| crystal | space group | theory | result |
|---|---|---|---|
| rhombohedral Ni3Se2 | R32 | PBEsol | cell volume (hexagonal axes, 15 atoms) 218.0 Å³ |
| BTe | P-3m1 | SCAN+rVV10 | unit cell volume (4 atoms) 84.36 Å³; volume per atom 21.09 Å³ |
| Mo4LuNa5O16 | I41/a | r²SCAN | cell volume 1445 Å³; number of atoms in the cell 104 |
| W4Ta2HfN7 | C2/m | PBE | cell volume V (28 atoms) 306.2 Å³ |